First-principles data

compound  symmetry  theory  remark  result
CdNi5  Cmmm, No. 65  r²SCAN  doubtful  unit cell volume (12 atoms) 142.5 Å³
nitrosyl iodide  C2/m, No. 12  r2SCAN+rVV10  -  unit cell volume 275.6 Å³; number of atoms in the cell 12
Cs2AuCoF6  Fm-3m, No. 225  PBEsol  doubtful  unit cell volume 637.5 Å³; number of atoms in the cell 40
Li2Al  Cmcm, No. 63  PW91  -  unit cell volume 199.5 Å³; number of atoms in the cell 12
CSi3  R3, No. 146  GFN1-xTB (tight binding)  -  unit cell volume (hexagonal axes) 575.4 Å³; number of formula units Z 9
TiMoPt2Al4  Pmmm, No. 47  r2SCAN+SOC  -  unit cell volume (Z = 1) 119.2 Å³; volume per atom 14.90 Å³
La3RuI3  P21/m, No. 11  PBE  -  unit cell volume 535.5 Å³; number of atoms in the cell 14
ZrTiSiGe  Pmm2, No. 25  r²SCAN  -  unit cell volume 137.3 Å³; number of atoms in the cell 8
Tm4S3  R-3m, No. 166  r2SCAN+rVV10  -  unit cell volume (hexagonal axes, Z = 3) 452.3 Å³; volume per atom 21.54 Å³
Pt4Fe4Ga  I4/mmm, No. 139  HSE06  -  unit cell volume (18 atoms) 256.2 Å³; volume per atom 14.23 Å³
LaYBi2  R-3m  r²SCAN  -  unit cell volume (hexagonal axes, 12 atoms) 410.6 Å³; volume per atom 34.22 Å³
sodium iodate  Pnma, No. 62  r²SCAN  -  unit cell volume 295.6 Å³; number of formula units Z 4
LiBiOS  Pca21, No. 29  r2SCAN+rVV10  -  unit cell volume 296.3 Å³; number of atoms in the cell 16; volume per atom 18.52 Å³
V2Mn3Co  R-3m, No. 166  PBEsol  -  unit cell volume (hexagonal axes) 203.2 Å³; number of atoms in the cell 18
BaSrW2O8  I-4, No. 82  r2SCAN+rVV10  -  unit cell volume 371.3 Å³; number of atoms in the cell 24
Pd7SnSb2  I4/mmm, No. 139  r²SCAN  -  unit cell volume (Z = 2) 358.6 Å³
AlBP2  P-3m1, No. 164  PBE+D4  -  unit cell volume (Z = 2) 121.6 Å³
CaTi2O5  Cmcm  r²SCAN  -  unit cell volume (32 atoms) 477.3 Å³
orthorhombic lanthanum orthotantalate  -  MACE-MPA-0 (machine-learned potential)  -  unit cell volume 337.7 Å³; number of formula units Z 4; volume per atom 14.07 Å³
W3Sn  Pm-3n, No. 223  LDA  -  unit cell volume (Z = 2) 128.8 Å³
L12 NbZn3  -  SCAN  -  unit cell volume (4 atoms) 58.45 Å³; volume per atom 14.61 Å³
BiSb3Te6  Cm, No. 8  LDA  -  unit cell volume 639.5 Å³; number of formula units Z 2; volume per atom 31.97 Å³
Fr2NaCoH6  P-3m1  r²SCAN  -  unit cell volume 186.0 Å³; number of atoms in the cell 10
α-MoO3  Pnma  r2SCAN+U  -  unit cell volume 195.2 Å³; number of formula units Z 4